With r²SCAN, we obtain for CaGeIrO6 (space group P-31c) a unit cell volume of 221.9 Å³ and a number of formula units Z of 2.
Calculations on W2RuC (space group P-6m2) with r²SCAN yield a unit cell volume of 50.64 Å³ and a number of formula units Z of 1.
With HSE06, we obtain for ZnAl2GeN4 (space group Pmn21) a unit cell volume of 173.9 Å³ and a number of atoms in the cell of 16.
With PBEsol, we obtain for MgZn3S2Se2 (space group Fmm2) a conventional cell volume of 690.9 Å³, a number of formula units Z of 4 and a volume per atom of 21.59 Å³.
Calculations on Sc2Zr3N4 (space group C2/m) with r²SCAN+rVV10 yield a conventional cell volume of 236.0 Å³ and a number of atoms in the cell of 18.
Calculations on HgSe (space group P42/mnm) with MS0 yield a conventional cell volume (8 atoms) of 246.2 Å³.
Calculations on Mg2InN (space group P-3m1) with r²SCAN yield a unit cell volume of 129.6 Å³, a number of atoms in the cell of 8 and a volume per atom of 16.20 Å³.
With r²SCAN, we obtain for durangite (NaAl(AsO4)F) a unit cell volume of 353.6 Å³, a number of formula units Z of 4 and a volume per atom of 11.05 Å³.
Calculations on Ni2SnO4 (space group Fd-3m) with r²SCAN+U yield a unit-cell volume of 625.0 Å³ and a number of formula units Z of 8.
Calculations on C4H5N2O3P (space group P21/c) with PET-MAD-S 1.6+D3(BJ) (machine-learned potential) yield a conventional cell volume of 619.9 Å³, a number of formula units Z of 4 and a volume per atom of 10.33 Å³.
Calculations on hexagonal cesium vanadium trichloride with HSE06 (remark: not the ground state) yield a unit-cell volume (10 atoms) of 293.9 Å³.
With r²SCAN, we obtain for Ca2CoAlO6 (space group C2/m) a unit cell volume of 201.0 Å³, a number of atoms in the cell of 20 and a volume per atom of 10.05 Å³.
With r²SCAN, we obtain for BiSb3Si6S18 (space group P3) a unit cell volume (28 atoms) of 749.1 Å³.
Calculations on MoCu3 (space group Pmmn) with SevenNet-0 (machine-learned potential) yield a conventional cell volume (Z = 2) of 101.6 Å³.
Calculations on TiSiGe (space group P2/c) with PBEsol yield a volume of the conventional unit cell (12 atoms) of 176.0 Å³.
With GFN1-xTB (tight binding), we obtain for wurtzite indium(III) phosphide (space group P63mc) a unit-cell volume (4 atoms) of 106.8 Å³ and a volume per atom of 26.71 Å³.
Calculations on KMnSbF6 (space group C2/m) with r²SCAN+rVV10 yield a volume of the unit cell (36 atoms) of 640.1 Å³.
With PBEsol, we obtain for KBiGe2O6 (space group I-42m) a unit cell volume (20 atoms) of 219.4 Å³.
Calculations on Cs2LiGdCl6 elpasolite with PBE yield a volume of the unit cell (40 atoms) of 1215 Å³.
With r²SCAN+D4, we obtain for N2S3Cl2 (thiodithiazyl dichloride) (space group P21) a conventional cell volume of 302.7 Å³ and a number of formula units Z of 2.
With r²SCAN, we obtain for AgF2 (space group Immm) a unit-cell volume (6 atoms) of 84.18 Å³ and a volume per atom of 14.03 Å³.
Calculations on YSO (space group Cmce) with SevenNet-l3i5 (machine-learned potential) yield a cell volume of 404.5 Å³ and a number of formula units Z of 8.
Calculations on TeP2O6F2 (space group P-3) with HSE06+D3 yield a conventional cell volume of 160.4 Å³ and a number of formula units Z of 1.
With PET-OMat-S (machine-learned potential), we obtain for KO4Cl (space group F-43m) a unit cell volume (24 atoms) of 446.7 Å³.